Calculated properties

| formula | symmetry | theory | remark | result |
|---|---|---|---|---|
| HfB | C2/m | DFT-PBE | - | conventional cell volume (24 atoms) 314.6 Å³ |
| LiAlO2 | P41212 | DFT-PBEsol | - | unit cell volume (Z = 4) 167.7 Å³; volume per atom 10.48 Å³ |
| BiGaO3 | R3c, no. 161 | DFT-PBE | - | volume of the unit cell (hexagonal axes, Z = 6) 378.4 Å³; volume per atom 12.61 Å³ |
| Heusler TiRu2Sn | Fm-3m | DFT-r2SCAN | - | conventional cell volume 245.3 Å³; number of formula units Z 4; volume per atom 15.33 Å³ |
| YHfCu2 | P4/mmm, no. 123 | DFT (LDA) | - | unit cell volume 70.11 Å³; number of formula units Z 1 |
| Y3Ir2PdIn2Sn | Amm2, no. 38 | DFT-r2SCAN | - | unit cell volume 383.0 Å³; number of atoms in the cell 18 |
| SrLaZnNbO6 | P21 | DFT-HSE06 | - | conventional cell volume 256.0 Å³; number of atoms in the cell 20 |
| ErPdAsP | P4/nmm, no. 129 | DFT-PBEsol | - | conventional cell volume (Z = 2) 143.4 Å³ |
| wurtzite ZnTe | P63mc, no. 186 | CHGNet 0.3.0 (machine-learned potential) | - | conventional cell volume (4 atoms) 118.6 Å³ |
| Co2AgAl2 | I4/mmm, no. 139 | DFT-PBEsol | - | unit-cell volume 130.4 Å³; number of atoms in the cell 10; volume per atom 13.04 Å³ |
| MgCd2Hg2Te5 | I-4m2, no. 119 | PET-MAD-S 1.6 (machine-learned potential) | - | volume of the conventional unit cell 700.3 Å³; number of formula units Z 2 |
| Mg3RhCu2 | P4/mmm | optB88-vdW | - | unit cell volume (6 atoms) 92.03 Å³ |
| Ta2TiWC2 | P3m1 | MACE-MPA-0 (machine-learned potential) | - | volume of the conventional unit cell (Z = 1) 79.28 Å³; volume per atom 13.21 Å³ |
| Sr5CaO6 | C2/m, no. 12 | r²SCAN+D3(BJ)-ATM | - | cell volume 394.9 Å³; number of atoms in the cell 24 |
| BN | Fmm2 | optB88-vdW | - | volume of the unit cell (8 atoms) 72.60 Å³; volume per atom 9.075 Å³ |
| Fe2RuGa3 | P4/mmm | DFT-HSE06 | doubtful: it relaxed to a cell whose proportions differ from the given one's by over 8% | unit-cell volume 82.81 Å³; number of formula units Z 1 |
| monoclinic CaSi2O5 | - | PBEsol+D3 | - | cell volume V 318.4 Å³; number of formula units Z 4; volume per atom 9.951 Å³ |
| wurtzite AlP | - | DFT-r2SCAN | - | unit cell volume (Z = 2) 82.25 Å³ |
| ordered GeS0.5Se0.5 | P21/m, no. 11 | rev-vdW-DF2 | - | unit cell volume 177.5 Å³; number of atoms in the cell 8 |
| Ru3CoAl4 | I4/mmm, no. 139 | r²SCAN+rVV10 | - | volume of the unit cell (16 atoms) 203.8 Å³ |
| NiSbTe | P213, no. 198 | r²SCAN+rVV10 | - | unit cell volume 251.4 Å³; number of formula units Z 4 |
| Bi2TaNbO8 | P2, no. 3 | MACE-MPA-0+D3(BJ) (machine-learned potential) | - | volume of the unit cell 161.6 Å³; number of atoms in the cell 12 |
| KBe4Sb3 | P4/mmm, no. 123 | DFT-PBEsol | - | unit cell volume (Z = 1) 169.8 Å³ |
| TaZr3Si2Ge2 | Pm | PET-MAD-S 1.6 (machine-learned potential) | - | unit-cell volume (8 atoms) 139.9 Å³ |